DFT results

Calculations on tetragonal SrAg2Si2 in I4/mmm with PBEsol with the coupling to phonons yield a γ of 4.03 mJ/(mol K²). Calculations on orthorhombic ordered In0.25Ga0.75P0.5As0.5 in Pmm2 ((001)-plane biaxial strain: -0.5%) with PBE0@PBE yield a computed E_g^dir of 2.128 eV. With r²SCAN, we obtain for monoclinic RbOH·3H2O in Cm a ρ_calc of 2.19 g/cm^3, an E_compound − E_competing phases of 30 meV/atom and a cohesive energy of the solid of 3.52 eV/atom. Calculations on hexagonal MgIrB in P6222 with r²SCAN yield a net magnetization of 0.00 μ_B/atom. Calculations on rhombohedral Rb3LaI6 in R3 (gap: HSE06) with the Bethe-Salpeter equation (on r2SCAN's bands) yield a lowest singlet exciton binding energy from the Bethe–Salpeter equation of 1.797 eV, an E(first bright exciton) − E(S_1) of 59 meV, a total oscillator strength per unit volume of the lowest-energy bright exciton of 0.14 per nm³, a polarization-maximized oscillator strength of the lowest bright excitonic transition of 0.2 per nm³ and a singlet–triplet energy gap ΔE_ST of 26.7 meV. With GGA-PBE, we obtain for PtRuAgAl in F-43m a density of electronic states g(E) within roughly 0.2 eV on either side of the Fermi level of 0.949 states/eV per atom and a mean Fermi velocity ⟨v_F⟩ of 3.310 10⁵ m/s. Calculations on orthorhombic Zr7O9F10 in Pbam with r2SCAN+rVV10 yield a lowest optic-mode frequency ω_opt,min of -121 cm⁻¹ and a maximum phonon frequency ω_max at Γ (with NAC) of 888 cm⁻¹. With GGA-PBEsol, we obtain for tetragonal ordered In0.5Ga0.5Te in I4/mcm a ρ_calc of 6.41 g/cm^3 and an electronic density of states at the Fermi level N(E_F) of 0.10 per eV per atom.